First-principles data

Ca2SnSe3 (P-3m1, No. 164); r2SCAN+rVV10; G: 33.5 GPa; Young's modulus of elasticity: 83.3 GPa; transverse contraction ratio: 0.24; crystal density: 4.56 g/cm^3; incompressibility K: 54.0 GPa; universal elastic anisotropy (A_U): 0.90
Pd12Cu3Au (P4/mmm, No. 123); r2SCAN meta-GGA; G: 50.1 GPa; Young's modulus of elasticity: 137 GPa; transverse contraction ratio: 0.37; crystal density: 11.9 g/cm^3; incompressibility K: 179 GPa; universal elastic anisotropy (A_U): 1.1